Simulation summary

[r2SCAN+U] triclinic nickel gallium oxide (NiGaO3) in P-1: conventional cell volume (10 atoms) = 94.40 Å³, volume per atom = 9.440 Å³
[r2SCAN+U] orthorhombic strontium zirconium oxide in Imma: unit cell volume (20 atoms) = 278.4 Å³
[HSE] monoclinic Ti3Si5Ge in C2: unit cell volume (18 atoms) = 255.0 Å³, volume per atom = 14.17 Å³
[r²SCAN] alphaII-oxovanadium(V) phosphate: conventional cell volume = 159.5 Å³, number of formula units Z = 2, volume per atom = 11.39 Å³
[r²SCAN] rhombohedral scandium cobalt hydride (Sc2Co4H) in R3m: conventional cell volume (hexagonal axes) = 255.4 Å³, number of formula units Z = 3
[RPBE] tetragonal copper zinc tin selenide in I-42m: unit cell volume = 397.9 Å³, number of formula units Z = 2
[r²SCAN] CePdAs in P63/mmc: cell volume = 130.7 Å³, number of formula units Z = 2, volume per atom = 21.78 Å³
[PET-OMat-S (machine-learned potential)] orthorhombic cobalt palladium zirconium silicide (Co3PdZr2Si4) in C222: unit cell volume (Z = 2) = 283.4 Å³
[r²SCAN] orthorhombic Ca-Ag-Au compound Ca6AgAu2 in Immm: unit cell volume (Z = 4) = 1092 Å³
[SevenNet-l3i5 (machine-learned potential)] monoclinic niobium titanium oxide (Nb3TiO8) in C2/m: unit-cell volume (24 atoms) = 285.8 Å³
[PET-OMAD-S (machine-learned potential)] cubic lithium orthoarsenate in P-43n: cell volume V = 165.3 Å³, number of formula units Z = 2
[HSE] Sr2ZnO2Cl2 in I4/mmm: volume of the unit cell = 254.7 Å³, number of atoms in the cell = 14
[GGA-PBE] Ta3Nb3Sn2 in R32: volume of the unit cell (hexagonal axes) = 454.7 Å³, number of formula units Z = 3, volume per atom = 18.95 Å³
[GGA-PBEsol] Ca3GeO5 in P-43m: volume of the unit cell (Z = 1) = 128.0 Å³
[vdW-DF] Ag2GaAlO4 in I-4: unit cell volume = 227.6 Å³, number of formula units Z = 2
[GGA-PBEsol] tetragonal Ti-Nb-Pd-Pt compound Ti6Nb2Pd3Pt in I4mm: cell volume V = 377.4 Å³, number of formula units Z = 2, volume per atom = 15.72 Å³
[r2SCAN+rVV10] cubic Li-Pt-In compound Li2PtIn in F-43m: volume of the unit cell = 250.7 Å³, number of atoms in the cell = 16
[r²SCAN] orthorhombic Nb3HfV2GeSi2 in Amm2: unit cell volume = 288.4 Å³, number of atoms in the cell = 18, volume per atom = 16.02 Å³
[r²SCAN] orthorhombic barium manganese tin antimonide (BaMnSnSb) in Cmcm: unit cell volume = 483.0 Å³, number of formula units Z = 4
[GGA-PBEsol] trigonal barium zirconium tin oxide (Ba3Zr2SnO9) in P-3m1: cell volume V (Z = 1) = 215.8 Å³, volume per atom = 14.39 Å³
[r2SCAN+D3(BJ)] triclinic AgC2Se2O6F6 in P-1: unit cell volume = 249.1 Å³, number of formula units Z = 1
[r²SCAN] HgSb2S4 in C2/m: volume of the unit cell (28 atoms) = 729.3 Å³
[r²SCAN] ScCuIn in P-6m2: cell volume V (Z = 1) = 56.88 Å³
[GGA-PBEsol] cubic cesium indium aluminum hydride (Cs2InAlH6) in Fm-3m: cell volume V = 641.9 Å³, number of formula units Z = 4
[r²SCAN] orthorhombic Y4PbPTe2 in Imma: unit-cell volume = 907.1 Å³, number of formula units Z = 4, volume per atom = 28.35 Å³
[HSE] monoclinic LiCuZnGeS4 in Pc: conventional cell volume (16 atoms) = 312.8 Å³
[r2SCAN+U] monoclinic lithium nickel fluoride (Li2Ni3F8) in C2/m: unit cell volume (26 atoms) = 289.4 Å³
[DFT-LDA] hexagonal gold gallium selenide (AuGaSe2) in P-6m2: unit cell volume (Z = 3) = 306.8 Å³, volume per atom = 25.56 Å³
[DFT-LDA] Sr2Pd in I4/mcm: cell volume (Z = 4) = 362.5 Å³
[PET-OMAD-S (machine-learned potential)] KLiTe in P63/mmc: volume of the conventional unit cell = 181.4 Å³, number of formula units Z = 2, volume per atom = 30.23 Å³
[PET-OMat-S+D3(BJ) (machine-learned potential)] V2Sn2S7Se in P3m1: unit-cell volume = 241.2 Å³, number of atoms in the cell = 12
[r²SCAN] tetragonal Ru-Cu compound RuCu8 in I4/mmm: volume of the conventional unit cell (Z = 2) = 212.4 Å³